compound & space group & theory & EPC constant λ at a p-type doping level of 0.1 holes/atom (r2SCAN) & ω$_{log}$ (r2SCAN, 0.1 holes/atom) [meV] & r2SCAN superconducting transition temperature from anisotropic theory with 0.1 holes per atom [K] & r2SCAN-calculated critical temperature for superconductivity at a hole doping level of 0.1 per atom [K] \\
\hline
AgCNTe & R3m & r2SCAN & 0.31 & 4.5 & 0.0 & 0.0 \\
CuSbS & Pnma & r2SCAN & 0.21 & 10.9 & 0.0 & 0.0 \\
HgSnS$_3$ & P2$_1$/m & r2SCAN & 0.47 & 5.1 & 0.5 & 0.4 \\
Ag2GeSeS2 & Cmc21 & r2SCAN & 0.62 & 5.4 & 1.4 & 1.3 \\